I41/a ZrGeO4(001) on Fm-3m BaS(100); r2SCAN+rVV10; work of separation 0.716 J/m²; shortest distance across 2.18 Å; interface dipole 1.40 eV
orthorhombic CuSe2(101) deposited on cubic GeTe(100); r2SCAN+rVV10 (remark: this method failed a lab check: work of separation); work of separation 0.58 J/m²
rhombohedral InSe(0001) deposited on cubic SrO(100); r2SCAN+rVV10; work of separation 0.35 J/m²; shortest distance across 3.32 Å; interface dipole 0.81 eV
hexagonal Ti(0001) deposited on trigonal BaZnO2(0001); r2SCAN+rVV10 (remark: this method failed a lab check: work of separation); work of separation 3.69 J/m²
Fm-3m Rb2PbCl6(111) on Cmcm CaSO4(100); r2SCAN+rVV10; work of separation 0.42 J/m²; shortest distance across 2.82 Å; interface dipole -0.87 eV
tetragonal KrF2(101) deposited on TiO2(110) [P4_2/mnm]; r2SCAN+rVV10; work of separation 0.443 J/m²; shortest distance across 1.78 Å; interface dipole 0.587 eV
orthorhombic Si2N2O(110) deposited on orthorhombic Ta3N5(001); r2SCAN+rVV10; work of separation 2.43 J/m²; shortest distance across 1.73 Å; interface dipole 1.65 eV
TiO2(101) (rutile type)–Re(0001) interface; r2SCAN+rVV10 (remark: this method failed a lab check: a work of adhesion's change between two substrates); work of separation 1.69 J/m²; work of adhesion (at most twice the metal's surface energy) 1.69 J/m²; contact angle 118 degrees